DFT results

With optB88-vdW, we obtain for MoC in Cmcm a unit-cell volume (Z = 4) of 90.06 Å³ and a volume per atom of 11.26 Å³.
Calculations on C2Hf4MoN4Nb in P1, #1 with DFT (r2SCAN) yield a unit cell volume (12 atoms) of 136.7 Å³ and a volume per atom of 11.39 Å³.
Calculations on LiOSY in P3m1, #156 with DFT (r2SCAN) yield a cell volume (Z = 1) of 70.79 Å³.
Calculations on As2In4PSb in P3m1, #156 with DFT (PBEsol) yield a volume of the unit cell of 232.3 Å³ and a number of atoms in the cell of 8.
With MACE-MPA-0+D3(BJ) (machine-learned potential), we obtain for BaZnO2 (barium zincate) in P3_121, #152 a cell volume V of 206.8 Å³ and a number of atoms in the cell of 12.
Calculations on BaO4SiSr in P3m1, #156 with DFT (r2SCAN) yield a volume of the conventional unit cell of 219.1 Å³ and a number of formula units Z of 2.
Calculations on C3GeSnTa3 in Amm2, #38 with DFT (r2SCAN) yield a volume of the conventional unit cell of 269.4 Å³ and a number of formula units Z of 2.
With PBE+D3(BJ), we obtain for SnTe4Ti in P3m1, #156 a unit-cell volume of 169.6 Å³ and a number of atoms in the cell of 6.
Calculations on In2O49P12Si2Ti6 in R-3, #148 with DFT (r2SCAN) yield a unit cell volume (hexagonal axes, Z = 3) of 2801 Å³.
Calculations on Ge2SeTe in Cm with DFT (PBEsol) yield a volume of the conventional unit cell (24 atoms) of 576.4 Å³ and a volume per atom of 24.02 Å³.
With PET-OMAD-S (machine-learned potential), we obtain for AlAsGaIn2Sb3 in Pm, #6 a volume of the conventional unit cell of 480.2 Å³, a number of atoms in the cell of 16 and a volume per atom of 30.01 Å³.
Calculations on GaN3Sc2 in Immm, #71 with MACE-MPA-0 (machine-learned potential) yield a cell volume (Z = 2) of 130.3 Å³.
With r2SCAN+rVV10, we obtain for SnS2 (tin disulfide) in Ibam, #72 a unit cell volume of 348.0 Å³ and a number of atoms in the cell of 12.
With PET-OMat-S (machine-learned potential), we obtain for InN4Sc2Y in Pmmm, #47 a cell volume of 102.0 Å³ and a number of formula units Z of 1.
With BLYP, we obtain for alpha-tungsten a unit cell volume (2 atoms) of 33.40 Å³ and a volume per atom of 16.70 Å³.
With MACE-MPA-0 (machine-learned potential), we obtain for AgBaSn in P6_3/mmc, #194 a volume of the conventional unit cell of 200.3 Å³, a number of formula units Z of 2 and a volume per atom of 33.38 Å³.
With SevenNet-l3i5 (machine-learned potential), we obtain for O2SSbZr4 in P-6m2, #187 (remark: doubtful: it relaxed to a cell whose proportions differ from the given one's by over 8%) a unit cell volume of 129.2 Å³, a number of formula units Z of 1 and a volume per atom of 16.15 Å³.
Calculations on beta-quartz silica with PET-OMAD-S+D3(BJ) (machine-learned potential) yield a unit cell volume (Z = 3) of 123.5 Å³.
Calculations on Sr2ZrSnO6 in I4/m with SevenNet-0 (machine-learned potential) yield a cell volume (Z = 2) of 281.6 Å³.
With DFT (PBEsol), we obtain for Ni2Se3Sn in P-3m1, #164 a unit cell volume (Z = 2) of 219.7 Å³.
Calculations on Mg2PtZn in P4/mmm, #123 with SevenNet-l3i5 (machine-learned potential) (remark: doubtful: it relaxed to a cell whose proportions differ from the given one's by over 8%) yield a unit cell volume of 67.65 Å³ and a number of atoms in the cell of 4.
With hybrid DFT (HSE06), we obtain for SeSnTeZn in Pm, #6 a volume of the conventional unit cell of 124.1 Å³, a number of atoms in the cell of 4 and a volume per atom of 31.02 Å³.
With hybrid DFT (HSE06), we obtain for Cs2YbCl4 in I4/mmm a cell volume V (14 atoms) of 520.0 Å³.
Calculations on NiTeS in P3m1 with rVV10 yield a unit cell volume of 58.84 Å³, a number of formula units Z of 1 and a volume per atom of 19.61 Å³.
Calculations on ReFe2In in Fm-3m with DFT-LDA yield a unit cell volume of 208.3 Å³ and a number of atoms in the cell of 16.
Calculations on UO3 in P2/m with DFT (r2SCAN) yield a cell volume V (20 atoms) of 371.0 Å³.
Calculations on O9Ta2Zn4 in P-3c1, #165 with DFT-LDA yield a conventional cell volume of 318.1 Å³ and a number of formula units Z of 2.
With hybrid DFT (HSE06), we obtain for CuGa2LiSe4 in I-42m, #121 a conventional cell volume (16 atoms) of 360.0 Å³.
With hybrid DFT (HSE06), we obtain for AlAs2B2Sb in P3m1, #156 a unit-cell volume (6 atoms) of 108.7 Å³.
With r2SCAN+U, we obtain for O8PuS2 in R3, #146 a cell volume V (hexagonal axes, Z = 9) of 1625 Å³.
Calculations on rock-salt gallium nitride in Fm-3m, #225 with r2SCAN+rVV10 yield a unit cell volume of 74.53 Å³ and a number of formula units Z of 4.
Calculations on Cs2NbOCl4F in I4mm with r2SCANh yield a cell volume V (Z = 2) of 522.4 Å³.